{"formula": "orthorhombic K₂Li₄BiAs", "sg": "Pmm2", "xc": "optB88-vdW", "unit cell volume (Z = 1) [Å³]": 212.4}
{"formula": "monoclinic Nd₅ThSb₆", "sg": "C2/m", "xc": "r2SCAN+rVV10", "cell volume [Å³]": 776.6, "number of formula units Z": 2, "volume per atom [Å³]": 32.36}
{"formula": "tetragonal Ag₂InGaSe₄", "sg": "I4̄", "xc": "r2SCAN", "conventional cell volume [Å³]": 423.3, "number of atoms in the cell": 16}
{"formula": "tetragonal Al₅Sn₃", "sg": "P4/mmm", "xc": "PET-OMAD-S (machine-learned potential)", "unit-cell volume [Å³]": 162.6, "number of atoms in the cell": 8, "volume per atom [Å³]": 20.32}
{"formula": "CuBS2", "sg": "I-42d", "xc": "r2SCAN+rVV10", "unit cell volume (Z = 4) [Å³]": 223.0}
{"formula": "orthorhombic Ag₃In₅", "sg": "Pmmm", "xc": "AM05", "volume of the unit cell (Z = 1) [Å³]": 171.7}
{"formula": "hexagonal yttrium indium oxide", "sg": "P6₃/mmc", "xc": "r2SCAN+rVV10", "unit cell volume (10 atoms) [Å³]": 140.3}
{"formula": "tetragonal Fe₇Co", "sg": "I4/mmm", "xc": "N12", "conventional cell volume (Z = 2) [Å³]": 175.8}
{"formula": "copper", "xc": "PET-MAD-S 1.6 (machine-learned potential)", "cell volume (4 atoms) [Å³]": 45.85}
{"formula": "orthorhombic BaNb₃O₆", "sg": "Immm", "xc": "r2SCAN", "conventional cell volume [Å³]": 528.0, "number of formula units Z": 4}
{"formula": "tetragonal CeMn₂Si₂", "sg": "I4/mmm", "xc": "r2SCAN", "unit cell volume (Z = 2) [Å³]": 175.9}
{"formula": "tetragonal Zr₅Ru₄Ir", "sg": "P4/mmm", "xc": "r2SCAN", "volume of the unit cell [Å³]": 174.1, "number of atoms in the cell": 10}
{"formula": "monoclinic KCu₃S₂", "sg": "C2/m", "xc": "vdW-DF-cx", "unit cell volume [Å³]": 416.6, "number of atoms in the cell": 24}
{"formula": "Cd4AuAl(BF4)4F12", "sg": "P-1", "xc": "r2SCAN+rVV10", "volume of the unit cell [Å³]": 451.4, "number of atoms in the cell": 38}
{"formula": "orthorhombic La₂TaN₃O", "sg": "Immm", "xc": "HSE06", "unit-cell volume (14 atoms) [Å³]": 206.1, "volume per atom [Å³]": 14.72}
{"formula": "Ba2CuTaS5", "sg": "Cmc21", "xc": "r2SCAN", "cell volume (Z = 4) [Å³]": 865.4}
{"formula": "Nb2Mn3Si", "sg": "R-3m", "xc": "PBEsol", "conventional cell volume (hexagonal axes, Z = 3) [Å³]": 233.9, "volume per atom [Å³]": 13.00}
{"formula": "orthorhombic barium titanate", "sg": "Cmc2₁", "xc": "r2SCAN", "conventional cell volume [Å³]": 799.2, "number of atoms in the cell": 60, "volume per atom [Å³]": 13.32}
{"formula": "orthorhombic KBa₄SiS₄", "sg": "Pban", "xc": "r2SCAN", "volume of the unit cell [Å³]": 2622, "number of atoms in the cell": 80}
{"formula": "rhombohedral LaScP₂", "sg": "R3̄m", "xc": "r2SCAN", "volume of the unit cell (hexagonal axes, Z = 3) [Å³]": 277.7}
{"formula": "orthorhombic LiIrSn₂", "sg": "Cmcm", "xc": "PET-OMat-S (machine-learned potential)", "remark": "doubtful: it relaxed to a cell whose proportions differ from the given one's by over 8%", "cell volume (Z = 4) [Å³]": 326.9, "volume per atom [Å³]": 20.43}
{"formula": "LaPd6Sn4", "sg": "P-6m2", "xc": "r2SCAN", "unit-cell volume (Z = 1) [Å³]": 214.8}
{"formula": "monoclinic Cu₂MnS₃", "sg": "C2/m", "xc": "r2SCAN", "cell volume (Z = 4) [Å³]": 409.7}
{"formula": "SiO2", "sg": "P6222", "xc": "non-SCC DFTB (tight binding)", "unit cell volume [Å³]": 117.2, "number of atoms in the cell": 9}
{"formula": "tetragonal BeCP₂", "sg": "I4̄2d", "xc": "r2SCAN", "cell volume [Å³]": 194.7, "number of formula units Z": 4}
{"formula": "cubic Li₂AgSn", "sg": "Fm3̄m", "xc": "LDA", "cell volume [Å³]": 248.1, "number of atoms in the cell": 16, "volume per atom [Å³]": 15.50}
{"formula": "tetragonal LiTi₂As₃", "sg": "P4̄m2", "xc": "LDA", "unit cell volume (6 atoms) [Å³]": 92.74}
{"formula": "tetragonal InAgTi₂O₆", "sg": "I4̄2m", "xc": "r2SCAN", "unit-cell volume (20 atoms) [Å³]": 221.9}
{"formula": "orthorhombic CsZr₁₂Si₁₂Te₈Se₄Br", "sg": "Cmmm", "xc": "r2SCAN+rVV10", "volume of the conventional unit cell [Å³]": 1696, "number of atoms in the cell": 76}
{"formula": "cubic RaLu₂O₄", "sg": "Fd3̄m", "xc": "r2SCAN+rVV10", "cell volume (Z = 8) [Å³]": 955.4, "volume per atom [Å³]": 17.06}
{"formula": "tetragonal K₄HfSe₄", "sg": "I4̄2m", "xc": "HSE06", "unit-cell volume [Å³]": 890.3, "number of atoms in the cell": 18}
{"formula": "cubic La₄CoCd", "sg": "F4̄3m", "xc": "r2SCAN", "unit cell volume [Å³]": 2783, "number of formula units Z": 16, "volume per atom [Å³]": 28.99}